* rhombohedral AlInO6Zn3 [R3m]: r2SCAN volume of the unit cell (hexagonal axes) 377.2 Å³, number of atoms in the cell 33, volume per atom 11.43 Å³
* orthorhombic barium carbonate [Ama2]: LDA volume of the unit cell 292.2 Å³, number of atoms in the cell 20
* tetragonal Ca2LaLu [P4mm]: PET-OMat-S (machine-learned potential) volume of the unit cell (4 atoms) 149.4 Å³
* tetragonal GaKSe2 [I4/mcm]: HISS volume of the unit cell 420.9 Å³, number of formula units Z 4
* rhombohedral Co2Ni2RuSi10 [R-3m]: PBE volume of the unit cell (hexagonal axes) 604.3 Å³, number of atoms in the cell 45
* orthorhombic Mg2N3P [Cmc21]: LAK volume of the unit cell (Z = 4) 259.2 Å³, volume per atom 10.80 Å³
* hexagonal LaSe2Tl [P63/mmc]: HSEsol volume of the unit cell 249.5 Å³, number of atoms in the cell 8
* trigonal MgNpO6Th [P-31c]: r2SCAN+U volume of the unit cell 252.9 Å³, number of atoms in the cell 18, volume per atom 14.05 Å³
* tetragonal AlAu2CaGa [P4/nmm]: PBEsol volume of the unit cell (Z = 2) 198.4 Å³
* InGe2 [C2/m]: PBEsol volume of the unit cell (Z = 2) 124.9 Å³
* Na2GeBr2Cl2 [Cmmm]: PET-OMat-S (machine-learned potential) volume of the unit cell (14 atoms) 393.5 Å³, volume per atom 28.11 Å³
* tetragonal Cl2Cs2I4Pt [I4/mmm]: r2SCAN+rVV10 volume of the unit cell 672.3 Å³, number of atoms in the cell 18, volume per atom 37.35 Å³